We ran r2SCAN on the lanthanum bismuth telluride La3Bi2Te (Immm) and found that its lowest principal value of ρ_e-ph at 300 K from the r2SCAN functional is 26.19 micro-ohm cm.